{"compound": "BaAuIn4", "space_group": "Cmcm", "method": "r2SCAN", "volume [Å³/atom]": 26.9}
{"compound": "rhombohedral N3TaV2", "space_group": "R32, no. 155", "method": "r2SCAN", "elastic constant C33 [GPa]": 912.1, "elastic constant C44 [GPa]": 253.7, "Poisson's ratio (Hill average)": 0.208, "longitudinal speed of sound in a polycrystal [km/s]": 8.459, "transverse speed of sound in a polycrystal [km/s]": 5.136, "elastic Debye temperature [K]": 802.4}
{"compound": "monoclinic HfSc3Zr", "space_group": "C2/m, no. 12", "method": "r2SCAN", "mean Bader charge (Sc) [e]": 0.92, "mean Bader charge (Hf) [e]": -1.44, "mean Bader charge (Zr) [e]": -1.33}
{"compound": "monoclinic In2LiPaTe4", "space_group": "P2/m, no. 10", "method": "r2SCAN+rVV10", "plasma frequency [eV]": 0.29, "rms Fermi velocity [×10⁵ m/s]": 1.05, "resistivity times mean free path [×10⁻¹⁶ Ω m²]": 748, "lowest plasma frequency [eV]": 0.18, "highest plasma frequency [eV]": 0.41, "resistivity times mean free path along best axis [×10⁻¹⁶ Ω m²]": 433}
{"compound": "Sr3AlP3", "space_group": "Pnma", "method": "r2SCAN+rVV10", "rms displacement along one axis at 0 K (Sr) [Å]": 0.044, "rms displacement along one axis at 0 K (Al) [Å]": 0.053, "rms displacement along one axis at 0 K (P) [Å]": 0.052}
{"compound": "orthorhombic AsBePSn", "space_group": "I2_12_12_1, no. 24", "system": "arsenic-site oxygen (O_As)", "method": "r2SCAN with HSE06 band edges", "zero phonon line (electron capture at charge 0) [eV]": 1.15, "relaxation energy (electron capture at charge 0) [eV]": 0.39, "mean phonon energy (electron capture at charge 0) [meV]": 28, "lower bound on the Huang Rhys factor (electron capture at charge 0)": 13.8, "classical barrier to nonradiative capture (electron capture at charge 0) [eV]": 0.37, "emission peak if radiative (electron capture at charge 0) [eV]": 0.76}
{"compound": "tetragonal AlCScZr2", "space_group": "P4/mmm, no. 123", "method": "r2SCAN", "energy of formation [eV/atom]": -0.65}
{"compound": "triclinic Cl8CsHg2Mn", "space_group": "P-1, no. 2", "method": "r2SCAN+U+rVV10", "distance to the next valence band of its spin [eV]": 0.00}
{"compound": "L12 Fe3Pt", "system": "-3% biaxial strain in the (111) plane", "method": "PBEsol+DMFT", "calculated band gap [eV]": 0.00}
{"compound": "tetragonal CaMg3N4Si", "space_group": "I4_1/a, no. 88", "system": "calcium vacancy defect (v_Ca), in the growth that favours it most", "method": "r2SCAN with HSE06 band edges", "remark": "further charges may be stable", "formation energy with Fermi level at valence band top (charge -1) [eV]": 4.87, "formation energy with Fermi level at valence band top (charge -2) [eV]": 6.01}
{"compound": "hexagonal Ca2SiTeZn", "space_group": "P6_3/mmc, no. 194", "method": "HSE06", "energy of formation [eV/atom]": -0.99}
{"compound": "rhombohedral Ba12O48SnSr4Ti15", "space_group": "R3m, no. 160", "method": "r2SCANh", "energy of formation [eV/atom]": -3.38}
{"compound": "trigonal BaCd2PSb", "space_group": "P3m1, no. 156", "method": "r2SCAN+rVV10", "sunlight absorbed by an opaque piece [%]": 62, "daylight through a 10 nm film [%]": 31, "width of hyperbolic range [eV]": 0.00, "mean interband ε2 from 800 to 2500 nm": 2.0}
{"compound": "tetragonal GeLaRh(110)", "space_group": "I4_1md, no. 109", "system": "6.1 Å film", "method": "HSE06", "remark": "doubtful: it includes the strain energy of another functional's geometry", "surface energy [J/m2]": 0.97}
{"compound": "orthorhombic Ag3GaY2", "space_group": "Pmm2, no. 25", "method": "r2SCAN", "elastic constant (C11) [GPa]": 86.1, "elastic constant (C12) [GPa]": 49.1, "elastic constant (C13) [GPa]": 48.2, "elastic constant (C22) [GPa]": 149, "elastic constant (C23) [GPa]": 79.9, "elastic constant (C33) [GPa]": 144}
{"compound": "orthorhombic AlRuZr", "space_group": "Cmcm, no. 63", "method": "HSE06", "calculated band gap [eV]": 0.00}